DFT results

Formula	Symmetry	Functional	Remark	Result
MnNi5Ga2	I4/mmm	GGA-PBEsol	not the ground state	magnetic moment 4.69 μB/formula unit
tetragonal Cu2ZnTiS4	I-4, #82	r²SCAN	-	magnetic moment 0.00 μB/formula unit
PtCoNi14	Amm2	HSE	-	total magnetic moment per formula unit 14.45 μB
tetragonal RbCuAlF6	P4mm, #99	r²SCAN	-	total magnetic moment per formula unit 0.00 μB
MgZnSn2O6	R3	r²SCAN	-	net magnetic moment 0.00 μB/formula unit
orthorhombic Rh5IrAs3	Amm2, #38	r²SCAN	-	total spin moment 0.00 μB per formula unit
orthorhombic Cs2PaSe3	Cmcm, #63	r²SCAN	the magnetic order is undecided	magnetic moment 0.00 μB per formula unit
CdMnTe2	Pm	rSCAN	-	total magnetic moment 0.00 μB/formula unit
hexagonal ZrCl3 (zirconium trichloride)	P6_3/mcm, #193	GGA-PBEsol	-	magnetic moment 0.00 μB/formula unit
Eu3Fe5O12	Ia-3d	r2SCAN+D4	-	total magnetic moment per formula unit 13.0 μB
FeCl2	R-3m	r2SCAN+rVV10	other calculations of this phase find no net moment	total spin moment per formula unit 4.00 μB
orthorhombic YFeO3	Pnma	r2SCAN+U	-	magnetic moment per formula unit 0.00 μB
Co3Ni	Pmmn	GGA-PBEsol	-	net moment 5.50 μB/formula unit
Mg2Cd3TeS4	I-4m2	r2SCAN+rVV10	-	total spin moment 0.00 μB/formula unit
rhombohedral Cu3ZnS8	R-3, #148	r²SCAN	-	total spin moment per formula unit 0.00 μB
orthorhombic Lu2FeN3	Immm, #71	r²SCAN	-	magnetic moment 0.00 μB/formula unit